First-principles data

Crystal  Symmetry  Case  Theory  Result
Ca2PdAu  Fm-3m  -  PBEsol  wavenumber of the lowest-lying optical phonon at the Brillouin zone centre (negative if imaginary) 56.58 cm^-1; average linear CTE at 300 K 19.56 10⁻⁶/K; Grüneisen coefficient at a temperature of 300 K 1.891; CP(T = 300 K) 101.08 J/(mol K); entropy (298.15 K) 180.08 J/(mol K)
Ti₆ZnSn  P4/mmm  -0.75% biaxial strain in the (001) plane  PBEsol+DMFT  electronic specific-heat coefficient γ 26.392 mJ/(mol K²)